Calculated properties

We ran r²SCAN on V₃Ru₄Cu (R3̄m) and found that its mean Bader charge (V) is 1.17 e, its mean Bader charge (Ru) is -0.86 e and its mean Bader charge (Cu) is -0.08 e. When Rb2Cr3As3 (Amm2) is calculated with r²SCAN, the bulk modulus is 31 GPa. We ran r²SCAN+U on the (100) face of pyroxmangite (manganese(II) metasilicate) (terminated by O (out of MnO₃), with Mn (out of MnO), O (out of MnO), MnO₂ (out of MnO₃) and Si beneath, from the bulk band edges) and found that its surface ionization energy is 6.15 eV. We ran r²SCAN on Cr₄Mn₃ (I4/mmm) and found that its log moment slope with log volume is 0.89 and its hydrostatic bulk modulus is 90.9 GPa. We ran r²SCAN+rVV10 on Mn₅Ge₃ (0001)/Sb (0001) and found that its work of separation is 1.31 J/m², its shortest distance across is 2.74 Å and its contact potential is -0.63 eV. When NiAsO3 (P21/c) is calculated with r²SCAN+U, the energy of formation is -1.25 eV/atom. We ran r²SCAN+rVV10 with HSE06 band edges on Sc₅Ge₃ (101̄0) deposited on LaCuO₂ (011̄2) (remark: this method failed a lab check: a barrier's change between two metals on one substrate) and found that its electron barrier is 0.71 eV and its hole barrier is 3.10 eV. We ran r²SCAN on NbV₂W (Fm3̄m) and found that its bulk modulus is 218 GPa. When Sr₅Cr₂N₆ (C2/c) is calculated with r²SCAN, the rms displacement at 298 K (N, a) is 0.104 Å, the rms displacement at 298 K (N, b) is 0.097 Å and the rms displacement at 298 K (N, c) is 0.088 Å. We ran r²SCAN+rVV10 with HSE06 band edges on CuInSe₂ (103)/AgAlSe₂ (103), fit 2 (remark: not checked against measurements) and found that its valence offset (film less substrate) is 0.70 eV and its conduction offset (film less substrate) is -0.87 eV. When HfC/diamond (110) is calculated with r²SCAN, the interface energy is 5.63 J/m². We ran r²SCAN on Hf3CoAl3Ge2 (P-62m) and found that its site moments (Hf) is 0.06 μB and its site moments (Co) is 0.93 μB.